Ca2LaAg6 (space group P6/mmm) | r²SCAN | R(450 nm): 58 % | R(550 nm): 66 % | R(633 nm): 72 % | R(650 nm): 72 %
CoRh2 (space group P4/nmm) | r²SCAN | imaginary part of the dielectric constant due to interband transitions at 3 eV: 18 | imaginary part of the dielectric constant due to interband transitions at 5 eV: 4.2
MgO(100) contacted by Mo3B2(110), lattice match 2 | r2SCAN+rVV10 with HSE06 band edges (remark: this method failed a lab check: a barrier's change between two metals on one substrate) | n-type Schottky barrier: 2.67 eV | p-type Schottky barrier: 4.02 eV
Y6Ge2SbS3 (space group C2/m) | r²SCAN | Y 4d electron count per atom (filled states): 2.0 | Ge 4s electron count per atom (filled states): 1.3 | E_F-referenced center of mass of the occupied Ge 4s partial DOS: -8.17 eV | Ge 4p electron count per atom (filled states): 3.3 | E_F-referenced center of mass of the occupied Ge 4p partial DOS: -1.72 eV | Sb 5s electron count per atom (filled states): 1.5
SnP2N4 (space group Cmm2) | r²SCAN | √⟨u_a²⟩ of Sn at 298 K: 0.078 Å | √⟨u_b²⟩ of Sn at 298 K: 0.072 Å | Sn c-axis RMS displacement at 298 K: 0.079 Å | √⟨u_a²⟩ of P at 298 K: 0.056 Å | √⟨u_b²⟩ of P at 298 K: 0.057 Å | P c-axis RMS displacement at 298 K: 0.058 Å
Sc4PtCu3 (space group P4/mmm) | r²SCAN | ρλ along the worst axis: 11.0 ×10⁻¹⁶ Ω m²
Ba3Pb2(BO3)3Cl (space group C2221) | r²SCAN | average Bader volume of Ba: 24.3 Å³ | average Bader volume of Pb: 22.8 Å³ | average Bader volume of B: 1.7 Å³ | average Bader volume of O: 16.1 Å³ | average Bader volume of Cl: 31.9 Å³
MgLi2SbS4 (space group I-42m) | PET-OMat-S (machine-learned potential) (remark: without LO-TO splitting) | top zone-centre optical mode: 334 cm^-1
C8H8N2Se (space group P21/c) | r2SCAN+rVV10 | Se 4p electron count per atom (filled states): 4.4 | centre of gravity of the occupied Se 4p states with respect to the top of the valence band: -1.13 eV
PdAsS (space group P213) | r²SCAN | dip position in the reflection spectrum: 540 nm | R at the reflectance dip: 36 %
YHfP2 (space group R-3m) | PET-MAD-S 1.6 (machine-learned potential) | compression modulus: 110 GPa
Ti5VSb2 (space group P-4m2) | r²SCAN | titanium 3d density of states at the Fermi energy per eV per titanium atom: 1.31 | vanadium 3d density of states at the Fermi energy per eV per vanadium atom: 0.87 | antimony 5s density of states at the Fermi energy per eV per antimony atom: 0.015 | antimony 5p density of states at the Fermi energy per eV per antimony atom: 0.11
BaHo2CuO5 (space group Pnma) | r2SCAN+U | average spin moment per Cu atom including induced moments: 1 Bohr magnetons
In3PBi2 (space group P3m1) | HSE | computed VBM–CBM gap: 0.0 eV
RbP2Po (space group P21/m) | r2SCAN+rVV10 | formation energy from the elements: -0.5 eV/atom
FeV2O4 (space group C2/c) | r2SCAN+U shifted to the HSE06 gap | computed excess of the optical onset over the energy gap: 0.12 eV | lowest photon energy with direct absorption coefficient α_dir ≥ 10 μm⁻¹: 2.57 eV | α_direct at λ = 589 nm: 0.00 per μm | ideal solar cell efficiency for a 0.5 μm thick absorber with direct absorption only: 14.9 %
Ba5Sc2NbO9Br2 (space group P4mm) | r2SCAN+rVV10 | average volume per atom: 18 Å3/atom
TcP3 (space group Pnma) | r2SCAN + SOC (remark: The undoped crystal's own electrons and holes change the coefficient by 10 μV/K or more up to 10¹⁹ per cm³ at 600 K and up to 10²⁰ at 900 K, and the second set's often at heavier doping and lower temperature too. Those values, of which some even have their sign reversed, hang on the gap, and on giving electrons and holes the same relaxation time. r2SCAN usually makes a gap too narrow. HSE06 gives these bands a gap of 0.90 eV) | undoped Seebeck coefficient at 300 K: -26 μV K⁻¹ | undoped Seebeck coefficient at 600 K: -39 μV K⁻¹ | undoped Seebeck coefficient at 900 K: -54 μV K⁻¹
Sr2Mg2In3 (space group Cmcm) | r²SCAN | unscreened free-electron (Drude) plasma energy: 3.19 eV | smallest principal value of unscreened ħω_p: 2.87 eV | lowest volume plasmon energy E_p: 10.59 eV | solar absorptance α_s (opaque): 42 % | light transmittance τ_v of a 10 nm layer: 19 % | spectral width of the indefinite-permittivity range: 0.00 eV
lanthanum tantalate (LaTaO4) (space group C2/c) | r²SCAN | energy above the hull (EAH): 0.0 meV/atom | cohesive energy E_c: 7.39 eV/atom | density ρ: 7.69 g cm⁻³ | E_form (SOC): -3.515 eV/atom
Ba2AuP (space group Fm-3m), at 300 K | r2SCAN+rVV10 | cubic anharmonic force as a percentage of the harmonic force at classical thermal displacements: 23 | percentage contribution of four-phonon processes to the scattering of heat-carrying phonons: 15 | wave-like tunneling share of κ_L in percent: 8
PuO2Cl2 (space group Pnma) | r2SCAN+U | energy above the hull (EAH): 28 meV/atom | density ρ: 5.32 g cm⁻³
dysprosium hexacyanocobaltate (DyCo(CN)6) (space group P63/mmc) | r²SCAN | electron effective mass: 2.00 mₑ
MnIr(110) with a CaAg(010) overlayer | r2SCAN+rVV10 | work per unit area to separate the interface into two free surfaces: 2.46 J/m^2 | minimum interfacial distance: 2.69 Å | contact potential difference Φ(CaAg) − Φ(MnIr): -2.03 eV